{"compound": "Sr2AuGe3", "space_group": "Fmmm", "method": "r2SCAN", "conventional cell volume [Å³]": 1202, "number of formula units Z": 8}
{"compound": "PaPtGe", "space_group": "F-43m", "method": "r2SCAN", "conventional cell volume [Å³]": 272.4, "number of atoms in the cell": 12}
{"compound": "Mg4Ir7As6", "space_group": "Im-3m", "method": "r2SCAN", "conventional cell volume [Å³]": 534.5, "number of atoms in the cell": 34}
{"compound": "SnPbSi4Ge6", "space_group": "C2", "method": "GFN1-xTB (tight binding)", "conventional cell volume [Å³]": 600.8, "number of atoms in the cell": 24, "volume per atom [Å³]": 25.03}
{"compound": "Hf3PAs", "space_group": "Cmcm", "method": "PBEsol", "conventional cell volume [Å³]": 379.2, "number of atoms in the cell": 20}
{"compound": "RhSbSe4", "space_group": "C2/m", "method": "PET-MAD-S 1.6+D3(BJ) (machine-learned potential)", "conventional cell volume (12 atoms) [Å³]": 279.6}
{"compound": "Zr2NbRh2", "space_group": "Immm", "method": "optB88-vdW", "conventional cell volume [Å³]": 189.8, "number of atoms in the cell": 10}
{"compound": "AsTe2", "space_group": "P-3m1", "method": "r2SCAN", "conventional cell volume [Å³]": 83.88, "number of formula units Z": 1}
{"compound": "Ti2CH2", "space_group": "P-3m1", "method": "optB86b-vdW", "conventional cell volume (10 atoms) [Å³]": 82.70}
{"compound": "YTi2Mn3", "space_group": "P4/mmm", "method": "r2SCAN", "remark": "doubtful", "conventional cell volume [Å³]": 107.0, "number of atoms in the cell": 6}
{"compound": "PbSe", "space_group": "Pm-3m", "method": "GFN1-xTB (tight binding)", "conventional cell volume (Z = 1) [Å³]": 45.44}
{"compound": "Ag2O", "space_group": "Cmcm", "method": "HSE06", "conventional cell volume [Å³]": 196.8, "number of formula units Z": 4}
{"compound": "Pb2CrMoO8", "space_group": "I-4m2", "method": "MACE-MPA-0 (machine-learned potential)", "conventional cell volume [Å³]": 418.8, "number of formula units Z": 2}
{"compound": "Pb2InAsO6", "space_group": "P4/mmm", "method": "LDA", "conventional cell volume (10 atoms) [Å³]": 125.9, "volume per atom [Å³]": 12.59}
{"compound": "TbMnO3", "space_group": "Pnma", "method": "optB88-vdW", "conventional cell volume (Z = 4) [Å³]": 228.6}
{"compound": "L12 AgAu3", "space_group": "Pm-3m", "method": "RPBE", "conventional cell volume [Å³]": 75.49, "number of formula units Z": 1}
{"compound": "MgCd2Zn5O8", "space_group": "P3m1", "method": "PET-OMat-S+D3(BJ) (machine-learned potential)", "conventional cell volume [Å³]": 210.1, "number of formula units Z": 1, "volume per atom [Å³]": 13.13}
{"compound": "MgTa2S6", "space_group": "Imm2", "method": "MACE-MPA-0 (machine-learned potential)", "conventional cell volume (Z = 2) [Å³]": 396.4}
{"compound": "ordered CuIn1.5Al0.5", "space_group": "P4/nmm", "method": "r2SCAN", "conventional cell volume [Å³]": 233.2, "number of atoms in the cell": 12, "volume per atom [Å³]": 19.43}
{"compound": "Ag3In2GaTe6", "space_group": "C2", "method": "PBEsol", "conventional cell volume [Å³]": 766.4, "number of atoms in the cell": 24}
{"compound": "NaGaSi", "space_group": "P4/nmm", "method": "PET-OMAD-S (machine-learned potential)", "conventional cell volume (6 atoms) [Å³]": 124.3}
{"compound": "TaAs", "space_group": "I41md", "method": "r2SCAN", "conventional cell volume [Å³]": 139.2, "number of formula units Z": 4}
{"compound": "L12 Pt3Ge", "method": "PBEsol", "conventional cell volume [Å³]": 60.00, "number of formula units Z": 1}
{"compound": "ordered Cd0.75Zn0.25S0.5Se0.5", "space_group": "P3m1", "method": "vdW-DF", "conventional cell volume [Å³]": 218.6, "number of atoms in the cell": 8}